Calculated properties

| Crystal | Symmetry | Method | Result |
|---|---|---|---|
| HfMoN2 | P-3m1, No. 164 | LDA | volume of the conventional unit cell (4 atoms) 41.96 Å³; volume per atom 10.49 Å³ |
| ZrHfC2 | R3m, No. 160 | WC | volume of the conventional unit cell (hexagonal axes) 382.3 Å³; number of formula units Z 6 |